Calculated properties

[vdW-DF2] AlCo2Si (Fm-3m), +0.8% isotropic strain within the (110) plane: lowest ω_opt(Γ) (< 0 if imaginary) = 198.1 cm^-1